| compound | space group | method | result |
|---|---|---|---|
| SiSn | Pmma | GFN1-xTB (tight binding) | conventional cell volume 107.6 Å³; number of formula units Z 2; volume per atom 26.89 Å³ |
| TaHf₂ScC₄ | R3̄m, No. 166 | r²SCAN | conventional cell volume (hexagonal axes, Z = 3) 292.1 Å³ |
| Zn₇S₃SeTe₃ | R3m, No. 160 | PET-OMat-S (machine-learned potential) | conventional cell volume (hexagonal axes, Z = 3) 1032 Å³; volume per atom 24.58 Å³ |
| FrKScAgCl6 | F-43m | r²SCAN | conventional cell volume 1131 Å³; number of atoms in the cell 40 |
| TiWRu3Co2Ni | I212121 | r²SCAN | conventional cell volume 408.4 Å³; number of atoms in the cell 32 |
| C₅H₃NI₂ | Fmm2, No. 42 | r2SCAN+rVV10 | conventional cell volume (Z = 4) 695.6 Å³ |
| FeMnSr₂O₆ | P4/mmm, No. 123 | GGA-PBEsol | conventional cell volume (10 atoms) 109.5 Å³ |
| Li7Fe6O13 | R-3 | r2SCAN+U | conventional cell volume (hexagonal axes) 697.3 Å³; number of formula units Z 3; volume per atom 8.940 Å³ |